Simulation summary

| formula | symmetry | theory | constant-volume heat capacity at 50 K [J/(mol K)] | constant-volume heat capacity at 100 K [J/(mol K)] | constant-volume heat capacity at 200 K [J/(mol K)] | constant-volume heat capacity at 298 K [J/(mol K)] | constant-volume heat capacity at 600 K [J/(mol K)] | constant-volume heat capacity at 1000 K [J/(mol K)] | experiment |
|---|---|---|---|---|---|---|---|---|---|
| CaScGaS4 | Imma, orthorhombic | DFT (r2SCAN) | 30.8 | 86.8 | 140.7 | 158.2 | 170.1 | 172.9 | - |
| In3GaO6 | Ia-3, cubic | DFT (r2SCAN) | 27 | 78 | 156 | 196 | 234 | 243 | - |
| B8O | Cm, monoclinic | DFT (r2SCAN) | 0.9 | 9.0 | 46.8 | 92.7 | 171.9 | 202.5 | - |
| holmium chromate (HoCrO4) | I4_122, tetragonal | r2SCAN+U | 18.6 | 52.2 | 92.4 | 112.2 | 136.8 | 144.6 | - |
| C4H6Mn2O6 | P21/c | r2SCAN+U+rVV10 | 43 | 101 | 178 | 229 | 320 | 373 | - |
| beta-K2SO4-type cesium tetrachlorozincate (Cs2ZnCl4) | - | r2SCAN+rVV10 | 93.8 | 133.7 | 159.6 | 167.3 | 172.9 | 173.6 | - |
| potassium copper phosphate (KCuPO4) | Cmce, orthorhombic | DFT (r2SCAN) | 28.0 | 61.6 | 100.1 | 123.2 | 154.7 | 166.6 | - |
| YVO3 | C2/c | r2SCAN+U | 11.0 | 36.0 | 76.5 | 97.0 | 116.5 | 121.5 | - |
| Ca2MnSbO6 | P2_1/m, monoclinic | r2SCAN+U | 22 | 76 | 155 | 194 | 233 | 243 | - |
| Mn4SiO4(TeO3)Br2 | P2_1/m, monoclinic | r2SCAN+U+rVV10 | 76 | 159 | 250 | 297 | 348 | 364 | - |
| monoclinic ferric arsenate (FeAsO4) | P2_1/c, monoclinic | r2SCAN+U | 16.2 | 45.6 | 85.8 | 108.0 | 135.0 | 144.0 | FeAsO4 (phase not stated): heat capacity = 117.05 J/(mol K) (298 K) |
| K2CuP | Cmcm, orthorhombic | r2SCAN+rVV10 | 39.6 | 70.4 | 89.2 | 94.8 | 98.4 | 99.2 | - |
| CuGa5S8 | P-42m, tetragonal | DFT (r2SCAN) | 77 | 171 | 274 | 311 | 339 | 346 | - |
| Sc3PdAu2In3 | P-62m, hexagonal | DFT (r2SCAN) | 87.3 | 163.8 | 206.1 | 216.0 | 222.3 | 224.1 | - |
| LaCuO3 | R-3c, rhombohedral | DFT (r2SCAN) | 17.0 | 45.5 | 84.5 | 102.5 | 118.5 | 122.5 | - |
| GaPSe4 | I-4 | r2SCAN+rVV10 | 52.8 | 91.8 | 125.4 | 136.8 | 146.4 | 148.2 | - |